First-principles data

## CoVBr6 in C2/m
r2SCAN+U+rVV10 results
electrons per atom (filled shells, Co 3d): 7.3
band centre from the valence band top (filled shells, Co 3d): -3.45 eV
electrons per atom (filled shells, V 3d): 3.5
band centre from the valence band top (filled shells, V 3d): -2.39 eV
electrons per atom (filled shells, Br 4p): 5.3
band centre from the valence band top (filled shells, Br 4p): -1.96 eV

## MgIn12Sn6 in R-3, No. 148
DFT (r2SCAN) results
electrons per atom (filled shells, In 5s): 1.3
band centre from the Fermi level (filled shells, In 5s): -4.79 eV
electrons per atom (filled shells, In 5p): 1.8
band centre from the Fermi level (filled shells, In 5p): -3.56 eV
electrons per atom (filled shells, Sn 5s): 1.6
band centre from the Fermi level (filled shells, Sn 5s): -6.76 eV

## Mn3Co in P-1, No. 2
DFT (r2SCAN) results
electrons per atom (filled shells, Mn 3d): 5.6
band centre from the Fermi level (filled shells, Mn 3d): -3.37 eV
electrons per atom (filled shells, Co 3d): 7.8
band centre from the Fermi level (filled shells, Co 3d): -2.36 eV

## La5In2Si in Pbam, No. 55
DFT (r2SCAN) results
electrons per atom (filled shells, In 5p): 2.1
band centre from the Fermi level (filled shells, In 5p): -1.16 eV
electrons per atom (filled shells, Si 3p): 2.8
band centre from the Fermi level (filled shells, Si 3p): -1.96 eV

## BaAu11 in I41/amd, No. 141
DFT (r2SCAN) results
electrons per atom (filled shells, Ba 5p): 6.0
band centre from the Fermi level (filled shells, Ba 5p): -13.58 eV
electrons per atom (filled shells, Au 5d): 9.8
band centre from the Fermi level (filled shells, Au 5d): -4.20 eV

## C5H8F4N2O in C2/c, No. 15
r2SCAN+rVV10 results
electrons per atom (filled shells, N 2p): 2.7
band centre from the valence band top (filled shells, N 2p): -5.51 eV
electrons per atom (filled shells, F 2p): 5.1
band centre from the valence band top (filled shells, F 2p): -5.21 eV

## IrSn3Ge in C2/m
DFT (r2SCAN) results
electrons per atom (filled shells, Ir 5d): 8.1
band centre from the Fermi level (filled shells, Ir 5d): -3.39 eV
electrons per atom (filled shells, Sn 5s): 1.5
band centre from the Fermi level (filled shells, Sn 5s): -7.16 eV
electrons per atom (filled shells, Sn 5p): 2.4
band centre from the Fermi level (filled shells, Sn 5p): -3.69 eV

## LaPd4Cu in Cmmm, No. 65
DFT (r2SCAN) results
electrons per atom (filled shells, La 5d): 1.9
band centre from the Fermi level (filled shells, La 5d): -2.85 eV
electrons per atom (filled shells, La 4f): 0.2
band centre from the Fermi level (filled shells, La 4f): -2.18 eV
electrons per atom (filled shells, Pd 4d): 9.4
band centre from the Fermi level (filled shells, Pd 4d): -2.67 eV

## CsTl2AcBr6 in R3, No. 146
r2SCAN+rVV10 results
electrons per atom (filled shells, Cs 5p): 6.0
band centre from the valence band top (filled shells, Cs 5p): -7.05 eV
electrons per atom (filled shells, Tl 6s): 2.0
band centre from the valence band top (filled shells, Tl 6s): -3.32 eV
electrons per atom (filled shells, Tl 6p): 0.8
electrons per atom (filled shells, Ac 6d): 1.6

## Ag2H2P2O7 in Fddd, No. 70
DFT (r2SCAN) results
electrons per atom (filled shells, O 2p): 5.0
band centre from the valence band top (filled shells, O 2p): -4.32 eV

## CaYCu in I4mm
DFT (r2SCAN) results
electrons per atom (filled shells, Y 4d): 2.3
band centre from the Fermi level (filled shells, Y 4d): -1.41 eV
electrons per atom (filled shells, Cu 3d): 9.7
band centre from the Fermi level (filled shells, Cu 3d): -3.09 eV

## Tl3Ce3InS8 in R-3m, No. 166
r2SCAN+rVV10 results
electrons per atom (filled shells, Tl 6s): 1.9
band centre from the Fermi level (filled shells, Tl 6s): -4.63 eV
electrons per atom (filled shells, Tl 6p): 0.9
electrons per atom (filled shells, Ce 5d): 1.9

## ScNi3 in Pm-3m
DFT (r2SCAN) results
electrons per atom (filled shells, Sc 3d): 2.1
band centre from the Fermi level (filled shells, Sc 3d): -2.56 eV
electrons per atom (filled shells, Ni 3d): 8.9
band centre from the Fermi level (filled shells, Ni 3d): -1.91 eV

## RbAuPuTe3 in Cmcm, No. 63
r2SCAN+rVV10 results
electrons per atom (filled shells, Rb 4p): 6.0
band centre from the Fermi level (filled shells, Rb 4p): -11.42 eV
electrons per atom (filled shells, Au 5d): 9.7
band centre from the Fermi level (filled shells, Au 5d): -4.18 eV
electrons per atom (filled shells, Pu 6d): 2.5
electrons per atom (filled shells, Pu 5f): 5.2

## Sr3MnSb2O9 in P-3m1, No. 164
r2SCAN+U results
electrons per atom (filled shells, O 2p): 5.2
band centre from the Fermi level (filled shells, O 2p): -4.16 eV

## Y5Rh2Ga in I4/mcm, No. 140
DFT (r2SCAN) results
electrons per atom (filled shells, Ga 4p): 2.7
band centre from the Fermi level (filled shells, Ga 4p): -1.59 eV

## LaYCuAg in P4mm, No. 99
DFT (r2SCAN) results
electrons per atom (filled shells, Cu 3d): 9.7
band centre from the Fermi level (filled shells, Cu 3d): -3.07 eV
electrons per atom (filled shells, Ag 4d): 9.7
band centre from the Fermi level (filled shells, Ag 4d): -5.18 eV

## SrRuAl4 in Pmma, No. 51
DFT (r2SCAN) results
electrons per atom (filled shells, Ru 4d): 7.8
band centre from the Fermi level (filled shells, Ru 4d): -2.42 eV
electrons per atom (filled shells, Al 3p): 2.2
band centre from the Fermi level (filled shells, Al 3p): -2.90 eV

## MgNi2(PO4)2 in C2/c, No. 15
r2SCAN+U results
electrons per atom (filled shells, Ni 3d): 8.2
band centre from the valence band top (filled shells, Ni 3d): -2.66 eV
electrons per atom (filled shells, P 3p): 1.0
band centre from the valence band top (filled shells, P 3p): -5.49 eV
electrons per atom (filled shells, O 2p): 5.1
band centre from the valence band top (filled shells, O 2p): -3.28 eV

## YNiIn6 in P4/mmm, No. 123
DFT (r2SCAN) results
electrons per atom (filled shells, Y 4d): 1.9
band centre from the Fermi level (filled shells, Y 4d): -2.07 eV
electrons per atom (filled shells, Ni 3d): 8.9
band centre from the Fermi level (filled shells, Ni 3d): -2.12 eV
electrons per atom (filled shells, In 5s): 1.1
band centre from the Fermi level (filled shells, In 5s): -6.15 eV

## AgAuSb in F-43m, No. 216
DFT (r2SCAN) results
electrons per atom (filled shells, Sb 5p): 3.6
band centre from the Fermi level (filled shells, Sb 5p): -3.35 eV

## Mn2Rh4GaGe in R-3m, No. 166
DFT (r2SCAN) results
electrons per atom (filled shells, Mn 3d): 5.5
band centre from the Fermi level (filled shells, Mn 3d): -2.80 eV
electrons per atom (filled shells, Rh 4d): 8.4
band centre from the Fermi level (filled shells, Rh 4d): -2.94 eV
electrons per atom (filled shells, Ga 4s): 1.2
band centre from the Fermi level (filled shells, Ga 4s): -7.55 eV

## sodalite-type tetracalcium trialuminate
DFT (r2SCAN) results
electrons per atom (filled shells, Al 3p): 0.7
band centre from the valence band top (filled shells, Al 3p): -2.60 eV
electrons per atom (filled shells, O 2p): 5.3
band centre from the valence band top (filled shells, O 2p): -1.50 eV

## Sc6RuCu in I4/mmm
DFT (r2SCAN) results
electrons per atom (filled shells, Sc 3d): 1.9
band centre from the Fermi level (filled shells, Sc 3d): -1.21 eV
electrons per atom (filled shells, Ru 4d): 7.6
band centre from the Fermi level (filled shells, Ru 4d): -2.14 eV
electrons per atom (filled shells, Cu 3d): 9.7
band centre from the Fermi level (filled shells, Cu 3d): -3.39 eV